Compound & Space group & System & Functional & Remark & Result \\
\hline
Nb3Al2C & P4132 & - & r2SCAN meta-GGA & - & shear modulus 124 GPa; Young's modulus 307 GPa; Poisson's ratio ν 0.24; mass density 6.41 g/cm3; inverse volume compressibility 199 GPa; universal anisotropy index (5G_V/G_R + K_V/K_R − 6) 0.05 \\
Fe2PtCo2NiGa2 & P-4m2 & - & DFT (PBEsol) & - & ΔH_f -0.26 eV atom⁻¹ \\
HfMo5 & P4/mmm & - & DFT (PBEsol) & - & lowest optical-branch frequency at the BZ center (negative for an imaginary mode) 84.45 cm^-1; phonon-limited basal-plane resistivity at room temperature 5.492 μΩ·cm; 300 K lattice-scattering resistivity along c 7.802 μΩ·cm; electron-phonon coupling parameter 0.238; mean free path l_e of conduction electrons at room temperature 16.44 nm \\
K2SnTe3 & Cmce & - & r2SCAN+rVV10 & - & m_e* 0.60 m_0 \\
Ba2YScS5 & Cmc2_1 & - & r2SCAN+rVV10 & - & energy above hull (E_hull) 56 meV atom⁻¹; cohesive energy 5.56 eV atom⁻¹; mass density 4.04 g/cm3 \\
Fe7Co2(10-10) surface & P-3m1 & 6.9 Å thick layer & HSE06 hybrid DFT & - & net spin moment 2.70 μ_B/atom \\
Fe3NiSi4 & R3 & - & vdW-DF2 & - & density of states within about 0.2 eV of the Fermi energy 0.365 states/eV per atom; spin polarisation near the Fermi level -48.77 %; largest on-site spin moment 0.656 Bohr magnetons \\
Sr2CaPbTe4 & P2/m & - & PET-OMat-S (machine-learned potential) & - & lowest optical-branch frequency at the BZ center (negative for an imaginary mode) 38.72 cm^-1 \\
Li2CuAsO4 & Pmn2_1 & - & r2SCAN meta-GGA & - & energy offset between the first and second valence bands 0.00 eV \\
YSb3S6 & P2_1/m & electrons as charge carriers & HSE06+SOC & - & absolute Seebeck coefficient S(T = 300 K) at doping level N = 1e+18 cm⁻³ -486 μV/K; absolute Seebeck coefficient S(T = 300 K) at doping level N = 1e+19 cm⁻³ -289 μV/K; absolute Seebeck coefficient S(T = 300 K) at doping level N = 1e+20 cm⁻³ -101 μV/K; absolute Seebeck coefficient S(T = 300 K) at doping level N = 1e+21 cm⁻³ -19 μV/K \\
YRuIrGe2 & I-4m2 & - & r2SCAN meta-GGA & - & optical reflectivity R at 450 nm 40 %; optical reflectivity R at 550 nm 45 %; optical reflectivity R at 633 nm 46 %; optical reflectivity R at 650 nm 46 % \\
CaYIr & C2/m & - & r2SCAN meta-GGA & - & principal component of the electric field gradient at the calcium site 1.86 ×10²¹ V/m²; (V_xx − V_yy)/V_zz at the Ca site 0.93; unsigned quadrupole coupling constant (QCC) of Ca 1.83 MHz; highest Ca NQR frequency 0.357 MHz; principal component of the electric field gradient at the yttrium site 4.68 ×10²¹ V/m²; (V_xx − V_yy)/V_zz at the Y site 0.04 \\
CuMg2InS4 & I-42m & Cu-on-Mg antisite (Cu_Mg) & DD-RSH-CAM & - & (+1/0) charge transition level above the VBM 1.03 eV; (+1/0) charge transition level below the CBM 2.30 eV; (0/−1) charge transition level above the VBM 2.29 eV; (0/−1) charge transition level below the CBM 1.04 eV \\
Nb7O13 & P-1 & - & r2SCAN meta-GGA & - & net spin moment 0.00 μ_B/atom \\
Co2Fe0.25Ti0.75Ga & Fm-3m & random alloy & r2SCAN meta-GGA & - & ΔH_f -0.42 eV atom⁻¹ \\
HgS2O6F2 & P-3 & - & r2SCAN+rVV10 & - & electron effective mass m_n* (density of states) 1.0 m_0; effective density of states in the conduction band at room temperature 2.6e+19 per cm³; E_CB2 − E_CB1 3.81 eV; hole mass 3.0 m_0; hole density-of-states effective mass 12 m_0; valence-band effective DOS at room temperature 1.1e+21 per cm³ \\
tetragonal TlS & I4/mcm & - & r2SCAN+SOC & The undoped crystal's own electrons and holes change the coefficient by 10 μV/K or more up to 10¹⁸ per cm³ at 600 K and up to 10¹⁹ at 900 K, and the second set's often at heavier doping and lower temperature too. Those values, of which some even have their sign reversed, hang on the gap, and on giving electrons and holes the same relaxation time. r2SCAN usually makes a gap too narrow. HSE06 gives these bands a gap of 1.04 eV & undoped Seebeck coefficient at room temperature -288 μV/K; undoped Seebeck coefficient at 600 K -181 μV/K; undoped Seebeck coefficient at 900 K -138 μV/K \\
MgCo2SbO6 & R3 & - & r2SCAN+U & - & elastic stiffness C11 332 GPa; elastic stiffness C12 131 GPa; elastic stiffness C13 105 GPa; elastic stiffness C33 262 GPa; elastic stiffness C44 69.5 GPa; elastic stiffness C14 7.7 GPa \\
F-43m AlSb(110) on R-3m RbHoS2(10-14) & - & - & r2SCAN+rVV10 with HSE06 band edges & 4f levels left out & valence-band edge of the film above that of the substrate 1.60 eV; conduction-band edge of the film above that of the substrate 0.00 eV \\
Sr5Mg2Zn & Pbam & - & r2SCAN meta-GGA & - & bare plasma frequency ω_pl 1.38 eV; square root of the mean-square Fermi velocity 2.13 ×10⁵ m/s; product of electrical resistivity ρ and carrier mean free path λ 62.2 ×10⁻¹⁶ Ω m²; smallest intraband plasma frequency 1.17 eV; maximum plasma frequency 1.63 eV; product of bulk resistivity and mean free path (ρ_0λ) along the optimal axis 49.9 ×10⁻¹⁶ Ω m² \\
Ag7TaS6 & Pc & F on S's site, site 2a at 0.94 0.25 0.36 & HSE06 hybrid DFT & further charges may be stable & (+1/−1) charge transition level above the VBM 1.63 eV; (+1/−1) charge transition level below the CBM 0.06 eV \\
α-quartz SiO2 & - & C-N pair (C_O–N_O) & r2SCAN meta-GGA & - & E_bind ((C_O–N_O)^{•} from C_O^{•} + N_O^{×}, positive = bound) 4.32 eV; E_bind ((C_O–N_O)^{×} from C_O^{×} + N_O^{×}, positive = bound) 2.39 eV \\
PrRu4B4 & I41/acd & - & r2SCAN meta-GGA & - & L* (CIELAB colour) 80; a* 0.00; b* coordinate in CIELAB colour space 3; C* (CIELAB color) 3 \\
VO(PO4) & P4/nmm & - & r2SCAN+rVV10 & - & energy above hull (E_hull) 21 meV atom⁻¹; cohesive energy 5.70 eV atom⁻¹; mass density 3.38 g/cm3 \\